Simulation summary

Crystal  Symmetry  System  Method  Remark  Result  experimental value
Ca3LaTi4O12  Pm  -  r2SCAN+U  -  net magnetic moment μ 0.05 Bohr magnetons per atom  -
YAg2Si2  #139  -  HSE12s  -  electronic density of states near the Fermi level (within about 0.2 eV) 0.170 states/eV per atom  -
TiPt6Ga  #123  iron replacing platinum (next to 2 Ga, 8 Pt and 2 Ti), 1 of 24 replaced  hybrid DFT (HSE06)  -  ΔE_sub -0.17 eV  -
Tl4AsI7  C2/m  -  r2SCAN+rVV10  -  V_zz at the As nucleus 2.79 ×10²¹ V/m²; arsenic electric field gradient (EFG) asymmetry parameter 0.63; absolute value of eQV_zz/h at the arsenic nucleus 21.0 MHz; max. NQR freq. (As) 11.2 MHz  -
Cs4GaAlBi4  P21/m  start: r²SCAN  G0W0@r2SCAN  -  smallest direct energy gap from single-shot GW with r²SCAN orbitals and eigenvalues 1.71 eV; minimum direct gap minus fundamental gap from G0W0 on top of r2SCAN 0.08 eV  -
MgGeTe2  #166  lithium replacing magnesium, under the most favorable growth conditions for the defect  r2SCAN+rVV10 with HSE06 band edges  Its formation energy is below zero at every Fermi level, so either the crystal takes up this defect in bulk, or a competing phase that would limit it isn't listed  energy of formation for net charge 0 with the electron chemical potential at the VBM -0.20 eV; energy of formation for net charge -1 with the electron chemical potential at the VBM -0.20 eV  -
28.9In2O3-51.9SnO2-19.3Ga2O3 glass (mol%)  -  -  r2SCAN with HSE06's shift  a learned potential made the glass  refractive index at a wavelength of 633 nm 2.063  -
MgTiNi2Sb2  #122  -  r2SCAN with spin–orbit coupling  The undoped crystal's own electrons and holes change the coefficient by 10 μV/K or more up to 10¹⁹ per cm³ at 600 K and up to 10²⁰ at 900 K, and the second set's often at heavier doping and lower temperature too. Those values hang on the gap, and on giving electrons and holes the same relaxation time. HSE06 gives these bands a gap of 0.54 eV  S (undoped, 300 K) 60 μV K⁻¹; S (undoped, 600 K) 67 μV K⁻¹; S (undoped, 900 K) 83 μV K⁻¹  -
Au3Cu5  Cmmm  +2.4% biaxial strain in the (001) plane  hybrid DFT (HSE06)  -  electronic density of states near the Fermi level (within about 0.2 eV) 0.194 states/eV per atom; E(ε) − E(0) 5.124 meV atom⁻¹; average in-plane stress (σ_xx + σ_yy)/2 (tensile > 0) 2.607 GPa  -
Ag2ZnSiS4  #7  -  r2SCAN+rVV10  -  density ρ 4.42 g/cm³; formation energy ΔE_cp relative to the most competing phases -12 meV atom⁻¹; cohesive energy 3.75 eV/atom  density = 4.366 g/cm³ (monoclinic, calculated from X-ray cell)
La2Pd2O5  #84  zirconium replacing lanthanum  r2SCAN with HSE06 band edges  further charges may be stable  number of unpaired electrons per defect of charge +1 0.00; number of unpaired electrons per defect of charge 0 1  -
Pt3Bi4  #12  -  DFT (r2SCAN)  -  spectral width of the hyperbolic regime 0.00 eV; mean interband ε″ (800–2500 nm) 55  -